First-principles data

With r2SCAN and HSE06, we obtain for the calcium copper magnesium fluoride CaCuMgF6 (space group P-31c) an electronic part of the relative permittivity (εel) of 2.08, a lattice contribution to the static dielectric constant of 3.82, a refractive index (RI) of 1.44, a birefringence Δn of 0.020, a below-bandgap Fresnel reflectance of 0.033 and an electronic polarizability of 7.20 Å³ per formula unit.